| crystal | symmetry | theory | result |
|---|---|---|---|
| Li2SrNiH6 | C2/m | DFT (r2SCAN) | square root of the 1D mean-square displacement of H at 0 K 14.7 pm; square root of the 1D mean-square displacement of H at 300 K 18.3 pm; square root of the 1D mean-square displacement of Li at 0 K 8.9 pm; square root of the 1D mean-square displacement of Li at 300 K 13.6 pm; square root of the 1D mean-square displacement of Ni at 0 K 5.2 pm; square root of the 1D mean-square displacement of Ni at 300 K 12.1 pm |
| Mg3CdSe4 | P-43m | DFT (r2SCAN) | square root of the 1D mean-square displacement of Mg at 0 K 6.1 pm; square root of the 1D mean-square displacement of Mg at 300 K 12.3 pm; square root of the 1D mean-square displacement of Se at 0 K 4.6 pm; square root of the 1D mean-square displacement of Se at 300 K 11.4 pm; square root of the 1D mean-square displacement of Cd at 0 K 4.6 pm; square root of the 1D mean-square displacement of Cd at 300 K 13.1 pm |
| strontium aluminum oxide (Sr3Al4O9) | P-1 | DFT (r2SCAN) | square root of the 1D mean-square displacement of O at 0 K 5.8 pm; square root of the 1D mean-square displacement of O at 300 K 9.5 pm; square root of the 1D mean-square displacement of Al at 0 K 4.4 pm; square root of the 1D mean-square displacement of Al at 300 K 7.5 pm; square root of the 1D mean-square displacement of Sr at 0 K 4.1 pm; square root of the 1D mean-square displacement of Sr at 300 K 8.8 pm |
| chalcopyrite silver gallium selenide | I-42d | DFT (r2SCAN) | square root of the 1D mean-square displacement of Ga at 0 K 4.5 pm; square root of the 1D mean-square displacement of Ga at 300 K 11.4 pm; square root of the 1D mean-square displacement of Se at 0 K 4.5 pm; square root of the 1D mean-square displacement of Se at 300 K 12.4 pm; square root of the 1D mean-square displacement of Ag at 0 K 5.6 pm; square root of the 1D mean-square displacement of Ag at 300 K 18.4 pm |
| thulium actinium tungsten nitride (TmAcW2N6) | C2/c | DFT (r2SCAN) | square root of the 1D mean-square displacement of Ac at 0 K 3.0 pm; square root of the 1D mean-square displacement of Ac at 300 K 7.6 pm |
| Ba4Zr3TiO12 | I4mm | DFT (r2SCAN) | square root of the 1D mean-square displacement of Ba at 0 K 3.7 pm; square root of the 1D mean-square displacement of Ba at 300 K 8.3 pm |
| magnesium tin antimonide (MgSnSb2) | I-42d | DFT (r2SCAN) | square root of the 1D mean-square displacement of Mg at 0 K 6.4 pm; square root of the 1D mean-square displacement of Mg at 300 K 14.1 pm; square root of the 1D mean-square displacement of Sn at 0 K 4.2 pm; square root of the 1D mean-square displacement of Sn at 300 K 12.1 pm; square root of the 1D mean-square displacement of Sb at 0 K 4.3 pm; square root of the 1D mean-square displacement of Sb at 300 K 12.3 pm |